Calculated properties

When the (100) face of BaGa3Al [No. 107] (11.4 Å thick film) is calculated with r²SCAN, the surface energy is 0.78 J/m2.
When NaAlSi [No. 129] (+2% biaxial strain in (001), no Poisson relaxation) is calculated with GGA-PBEsol, the density of states within about 0.2 eV of the Fermi level is 0.142 states/eV per atom, the energy relative to the unstrained cell is 5.092 meV/atom and the mean in-plane stress, positive in tension is 2.189 GPa.
When a Cu3Au-type VIr3(100)/loellingite FeAs2(101) junction is calculated with r2SCAN+rVV10, the shortest distance across is 2.38 Å and the interface dipole is 0.629 eV.
When ZrHfO4 [Pmmm] is calculated with GGA-PBEsol, the volume is 12.5 Å³/atom.
When TaNbCrRu [No. 216] is calculated with r²SCAN, the nearest neighbours (Nb–Cr) is 2.70 Å, the nearest neighbours (Nb–Ru) is 2.70 Å and the nearest neighbours (Ta–Cr) is 2.70 Å.
When BaCu9Sn4 [I4/mcm] is calculated with r²SCAN, the mean Bader charge (Ba) is 1.23 e, the mean Bader charge (Cu) is -0.15 e and the mean Bader charge (Sn) is 0.03 e.
We ran r²SCAN on Ni2GaGe [No. 4] and found that its electrons per atom (filled shells, Ni 3d) is 8.9, its band centre from the Fermi level (filled shells, Ni 3d) is -2.51 eV, its electrons per atom (filled shells, Ga 4s) is 1.2, its band centre from the Fermi level (filled shells, Ga 4s) is -7.54 eV, its electrons per atom (filled shells, Ga 4p) is 2.4 and its band centre from the Fermi level (filled shells, Ga 4p) is -5.00 eV.
We ran GGA-PBEsol on Ga2Te5 (digallium pentatelluride) [No. 87] and found that its volume is 29.9 Å³/atom.
When the (11-20) face of HfNi6Si4 [No. 166] is calculated with r²SCAN, the surface energy is 1.91 J/m2.
When FrMnFeF6 [No. 74] is calculated with r2SCAN+U, the electron mass (along b) is 3.6 m_e, the electron mass (along c) is 12 m_e and the electron mass (along a) is 23 m_e.
When Li2LaBiSe4 [No. 10] is calculated with r2SCAN+rVV10, the hole mass (at 11° from [10−1]) is 0.19 m_e, the hole mass (at 14° from [101]) is 0.61 m_e and the hole mass (along b) is 1.0 m_e.
We ran r²SCAN on SrCu2S2 [Fddd] and found that its nearest neighbours (Cu–S) is 2.32 Å and its nearest neighbours (Sr–S) is 2.95 Å.